ordered InSe₀.₅S₀.₅, sheet by r2SCAN+D3(BJ)-ATM -> electron affinity χ 4.3 eV
Ca2BeSi2O7 in P-421m, (110) surface, ending in Ca over 2 O, from the bulk band edges by DFT-r2SCAN -> surface electron affinity χ 0.3 eV
monoclinic HfCu₂Sr₂S₅(311̄) in C2/m, top layer Cu, then SrS, from the bulk band edges by DFT-r2SCAN -> surface electron affinity χ 3.5 eV
trigonal BeHgMgS₃(112̄0) in P3m1, 7.7-Å-thick slab by HSE06@PBE -> surface electron affinity χ 3.5 eV
tetragonal Zn₂K₃F₇(101) in I4/mmm, top layer half a plane of F, then ZnF, F and K, from the bulk band edges by DFT-r2SCAN -> surface electron affinity χ 1.7 eV
monoclinic CdAg₂SiTe₂Se₂(100) in C2, top layer half a plane of Ag, then Te, from the bulk band edges by DFT-HSE06 -> surface electron affinity χ 3.9 eV
rhombohedral KIn₃Cr₂O₁₄H₆(011̄2) in R3̄m, top layer 2 O, then 2 H, KIn, 2 H, 2 O, O, 2 O, O and CrH, from the bulk band edges by DFT-r2SCAN -> surface electron affinity χ 4.8 eV
monoclinic sodium trihydrogen selenite (NaH₃Se₂O₆) in P2₁/c, (001) surface, top layer O, then HSe, from the bulk band edges by DFT-r2SCAN -> surface electron affinity χ 1.8 eV
orthorhombic silver indium sulfide (AgInS₂) in Pna2₁, (100) surface, 14.0-Å-thick slab by r2SCAN+D4 -> surface electron affinity χ 4.8 eV
SnCaBa, (001) film, roughly 10 angstroms thick by DFT-PBEsol -> electron affinity χ 2.1 eV
hexagonal aluminum selenite (Al₂(SeO₃)₃) in P6₃/m, (101̄0) surface, top layer O, then Se and 2 O, from the bulk band edges by DFT-HSE06 -> surface electron affinity χ 2.6 eV
orthorhombic RhSr₂O₃(101) in Immm, top layer Sr, then O, from the bulk band edges by DFT-r2SCAN -> surface electron affinity χ 1.8 eV
monoclinic AlCs₃O₃(100) in P2₁/c, top layer Cs, then O, from the bulk band edges by DFT-HSE06 -> surface electron affinity χ -0.5 eV
AgAlSeS in I212121, (101) surface, ending in Se over Al, from the bulk band edges by DFT-HSE06 -> surface electron affinity χ 4.0 eV
monoclinic Sr₂SiTe₂S₂(104̄) in P2₁/m, top layer Sr₀.₅Te₀.₅ (out of Sr₂SiTe₂S₂), then half a plane of Sr₂SiTe₂S₂, Sr₁.₅SiTe₁.₅S₂ (out of Sr₂SiTe₂S₂) and Sr₂SiTe₂S₂, from the bulk band edges by DFT-HSE06 -> surface electron affinity χ 1.9 eV
rhombohedral Nb₂Sr₃O₈(0001) in R3̄m, top layer Sr, then 3 O, from the bulk band edges by DFT-HSE06 -> surface electron affinity χ -0.6 eV